First-principles data

| formula | space group | method | volume of the unit cell (8 atoms) [Å³] |
|---|---|---|---|
| HfTiZnGa | I-4m2, tetragonal | MS-B86bl | 133.1 |